Computed values

Within PET-OMat-S (machine-learned potential), cubic LuNi4Al (F-43m) is found to have a cell volume of 320.1 Å³ and a number of atoms in the cell of 24.

monoclinic KAgPuTeSe2 (P2_1/m) was studied in r2SCAN+rVV10, where its cell volume equals 352.2 Å³, its number of formula units Z equals 2 and its volume per atom equals 29.35 Å³.